Simulation summary

CaPbMo2O8 (calcium lead molybdenum oxide) (I-4, #82) by GGA-PBEsol -> index of refraction n for 193 nm light 2.504, orientationally averaged refractive index in the long-wavelength limit 2.197, birefringence (ne − no) -0.056
CsKSe (cesium potassium selenide) (P4/nmm, #129) by GGA-PBEsol -> index of refraction n for 193 nm light 1.056, extinction coefficient k at 193 nm 0.928, orientationally averaged refractive index in the long-wavelength limit 1.979, birefringence (ne − no) 0.054